Computed values

Within r²SCAN, tetragonal BaIrAsH (space group P4/nmm) is found to have a cell volume of 161.4 Å³ and a number of formula units Z of 2. monoclinic BiCdSe₂I (space group C2/m) was studied in optB86b-vdW, where its conventional cell volume equals 583.8 Å³ and its number of atoms in the cell equals 20. Within LDA, tetragonal Ru₂Al₃ (space group I4/mmm) is found to have a cell volume (10 atoms) of 132.2 Å³ and a volume per atom of 13.22 Å³. tetragonal Li₂Be₄SiP₂ (space group I4/mmm) was studied in r²SCAN, where its cell volume V (18 atoms) equals 231.3 Å³. Within r²SCAN, monoclinic CsBaBi₂Nb₃O₁₂ (space group Cm) is found to have a cell volume V of 579.5 Å³ and a number of atoms in the cell of 38. monoclinic Pd₆NiAg₂Sn₃ (space group C2/m) was studied in GGA-PBEsol, where its volume of the conventional unit cell equals 378.9 Å³ and its number of atoms in the cell equals 24. tetragonal Cd₄BeTe₅ (space group I4̄m2) was studied in r2SCAN+rVV10, where its conventional cell volume equals 639.6 Å³, its number of atoms in the cell equals 20 and its volume per atom equals 31.98 Å³. Within r2SCAN+rVV10, orthorhombic Ba₂Sr₂SiTe₂ (space group I2₁2₁2₁) is found to have a unit cell volume of 1019 Å³ and a number of atoms in the cell of 28. Ruddlesden-Popper Ba2ZrO4 (space group I4/mmm) was studied in r²SCAN, where its unit-cell volume equals 237.2 Å³ and its number of atoms in the cell equals 14. orthorhombic Sr₂NiGa₅Si (space group Pmmn) was studied in r²SCAN, where its cell volume equals 719.3 Å³ and its number of formula units Z equals 4. Within r2SCAN+rVV10, rhombohedral BaPb₂(CO₃)₂F₂ (space group R3̄m) is found to have a unit-cell volume (hexagonal axes, Z = 3) of 532.0 Å³. Within r²SCAN, cubic CeRu₄As₁₂ (space group Im3̄) is found to have a unit-cell volume of 620.5 Å³, a number of formula units Z of 2 and a volume per atom of 18.25 Å³. TiCSi2O8 (space group C2) was studied in GGA-PBE, where its cell volume equals 308.2 Å³, its number of atoms in the cell equals 24 and its volume per atom equals 12.84 Å³. orthorhombic ordered Na₀.₅Li₀.₅C (space group Imm2) was studied in MACE-MPA-0+D3(BJ) (machine-learned potential), where its volume of the conventional unit cell equals 116.8 Å³ and its number of atoms in the cell equals 8. rhombohedral Cd₂Ge₂N₃Br₃ (space group R3) was studied in GGA-PBEsol, where its unit cell volume (hexagonal axes, Z = 3) equals 539.8 Å³. Within SevenNet-0 (machine-learned potential), monoclinic In₂O₃ (space group C2/m) is found to have a unit-cell volume (Z = 4) of 275.7 Å³.